{"formula": "Hf2Zr2O (100) surface", "sg": "P4/mmm, #123", "xc": "r²SCAN", "adsorption energy of whole N2 in r2SCAN [eV]": -3.91}
{"formula": "YPdCd2 (010) surface", "sg": "Cmcm, #63", "xc": "r²SCAN", "adsorption energy of whole N2 in r2SCAN [eV]": -0.79}